Calculated properties

Within r²SCAN with HSE06 band edges, a sulfur interstitial in CuKS3Zr (Cmcm) (in the growth limit that most favours this defect) (remark: further charges may be stable) is found to have a defect formation energy ΔHD,q (q = 0, EF = EV) of 1.55 eV, a defect formation energy ΔHD,q (q = -1, EF = EV) of 3.16 eV and a defect formation energy ΔHD,q (q = -2, EF = EV) of 4.74 eV.
Within HSE06, the (102) surface plane of BiInS3 (Pnma) (S-terminated, with Bi beneath, from the bulk band edges) is found to have a surface IP of 6.43 eV.
Within HSE06, CaMgRe2O6 (Pmc21) is found to have a total magnetic moment per atom of 0.00 μB per atom.
Within r2SCAN, AlBaLaO4 (P212121) (at T = 300 K) is found to have a grain-interior phonon thermal conductivity parallel to a at 100 nm grain size of 1.7 W/(m·K), a b-axis κph within one 100 nm crystallite of 1.8 W/(m·K) and a grain-interior phonon thermal conductivity parallel to c at 100 nm grain size of 1.7 W/(m·K).
Within r2SCAN, C4ScTa3 (Cmmm) is found to have a calculated electronic band gap of 0.00 eV.
Within r²SCAN+rVV10, Pm-3m NdHg(100) on I4/mmm Bi2O2Te(112) (remark: this method failed a lab check: work of separation) is found to have an interface separation energy of 0.936 J m⁻².
ZnGa3 (P4/mmm) (+1.5% uniaxial strain along [110]) was studied in PBEsol, where its mean atomic volume equals 16.8 Å³/atom.
Within r²SCAN+rVV10, Sb2Tb (Cmce) is found to have an E_form of -0.91 eV per atom.
GaInLa2Se5 (Cmc21) was studied in r²SCAN+rVV10, where its electron DOS effective mass equals 0.45 m_0, its CB effective density of states at room temperature equals 7.6e+18 cm⁻³, its spacing of the two lowest CBs equals 0.42 eV, its effective mass of holes equals 1.1 m_0, its hole DOS effective mass equals 1.9 m_0 and its 300 K effective density of valence-band states NV equals 6.3e+19 cm⁻³.
Within r2SCAN, CaMg2P2 (P-3m1) is found to have an E_form of -1.14 eV per atom.
O2SYb2 (P-3m1) was studied in r2SCAN (remark: without LO-TO splitting), where its highest phonon wavenumber at q = 0 (without LO–TO splitting) equals 471 cm^-1.
CaYGa3O7 (Cmm2) was studied in r2SCAN, where its electron DOS effective mass equals 0.41 m_0, its CB effective density of states at room temperature equals 6.6e+18 cm⁻³, its spacing of the two lowest CBs equals 1.65 eV, its effective mass of holes equals 3.2 m_0, its hole DOS effective mass equals 5.1 m_0 and its 300 K effective density of valence-band states NV equals 2.9e+20 cm⁻³.
Within HSE06, a neutral vacant oxygen site in a sheet of CaCl2O4 (supercell of 28 atoms) (remark: doubtful) is found to have an IP of 5.63 eV.
Sb3Sr4 (I-43d) was studied in r²SCAN+rVV10, where its ħω_p (intraband, unscreened) equals 1.69 eV, its energy of the lowest plasmon mode equals 12.29 eV, its αs (opaque sample) equals 70 %, its visible light transmittance of a 10 nm film equals 62 % and its average interband ε₂ between 800 and 2500 nm equals 7.2.
Cd3Se7Zn4 (R3) was studied in PBEsol (remark: doubtful), where its mean clamped-ion dielectric constant equals 7.758 and its mean long-wavelength refractive index equals 2.785.
Within r²SCAN+rVV10, C23H16 (P-1) is found to have an E_form of 0.02 eV per atom.
The (110) surface of Mg2NF (I41/amd) (4.4 Å film) was studied in HSEsol, where its surface electron affinity equals 3.74 eV.
Within r2SCAN, Au3Ba4In (Pmm2) is found to have a C_abs/V of a small sphere in water (400–700 nm) of 36 μm²/μm³ and a C_abs/V of a small sphere in water (700–1350 nm) of 8.9 μm²/μm³.
Within r²SCAN with spin–orbit coupling, CoCuPt2 (R-3m) is found to have an orbital moment of Co for c-axis magnetisation of 0.109 Bohr magnetons and an orbital moment of Cu for c-axis magnetisation of 0.004 Bohr magnetons.
Within r²SCAN+rVV10, MnSb2Se6Tl3 (C2/m) is found to have a mean atomic volume of 26.4 Å³/atom.
Within r²SCAN+rVV10 and r²SCAN, MgAl2Te3Se (P1) (remark: signs depend on the cell's orientation) is found to have a piezoelectric strain coefficient d21 of -1.0 pC/N, a piezoelectric strain coefficient d22 of 1.1 pC/N, a piezoelectric strain coefficient d23 of 0.2 pC/N, a piezoelectric strain coefficient d24 of -0.9 pC/N, a piezoelectric strain coefficient d25 of -4.3 pC/N and a piezoelectric strain coefficient d26 of 0.1 pC/N.
Cs2AgGeCl5 (Cmc21) was studied in r²SCAN+rVV10, where its mean atoms-in-molecules (AIM) basin volume for Cs equals 36.5 Å³, its mean atoms-in-molecules (AIM) basin volume for Ag equals 24.1 Å³, its mean atoms-in-molecules (AIM) basin volume for Ge equals 17.6 Å³ and its mean atoms-in-molecules (AIM) basin volume for Cl equals 32.1 Å³.
Within r2SCAN, Ca2GdSbO6 (Pc) is found to have an E_form of -2.91 eV per atom.
The (001) surface plane of B4Be4H21Li (P4/nmm) was studied in r2SCAN, where its surface IP equals 7.09 eV.
HfK3Np2S6 (C2/m) was studied in r²SCAN+rVV10, where its Fermi-level density of states equals 0.34 per eV per atom.
Within r²SCAN+U+rVV10, Br4CuNa2 (C2/m) is found to have an absolute value of eQV_zz/h at the copper nucleus of 60.1 MHz and a highest pure quadrupole resonance frequency of copper of 30.0 MHz.
Within PBEsol, Ag2Li2O4Rh (C2/m) is found to have a mean atomic volume of 11.3 Å³/atom.
Within r2SCAN, migration of the titanium interstitial in α-quartz GeO2 (net charge +4) is found to have a migration barrier height along [0 0 1] of 1.16 eV and an upper limit of the migration energy for three-dimensional diffusion of 1.47 eV.
S4TaTi (C2/m) was studied in r²SCAN+rVV10, where its L* value equals 68, its CIELAB red-green coordinate a* equals -4, its b* (CIELAB color) equals 16 and its C* (CIELAB color) equals 16.
Ni on Al's site in AgHg2AlS4 (I-42m) was studied in r²SCAN with HSE06 band edges (remark: further charges may be stable), where its free-to-bound emission linewidth at room temperature (hole capture in charge state -1) equals 0.28 eV.
ZnS (P3m1) (+2.4% biaxial strain in the (0001) plane, other dimensions held) was studied in PBEsol, where its softest optical mode frequency at q = 0 (negative if unstable) equals 33.73 cm^-1, its mean clamped-ion dielectric constant equals 6.085, its mean long-wavelength refractive index equals 2.467 and its optical anisotropy Δn (ne − no) equals -0.012. As measured, unstrained ZnS (F-43m) has a refractive index of 2.26 (infrared ATR material). As measured, unstrained ZnS (phase not stated) has an electronic permittivity of 5.2 (optical dielectric constant). As measured, unstrained ZnS (wurtzite, P63mc) has a size of the birefringence of 0.004 (single crystal, at 1400 nm).
The (100) surface plane of Mo2NbV6 (C2/m) (slab thickness = 9.1 Å) was studied in HISS, where its E_vac − EF equals 3.75 eV.